Computed values

Mo2VBaO8 (space group P-3m1) / r2SCAN+U / saturation magnetization: 0.17 T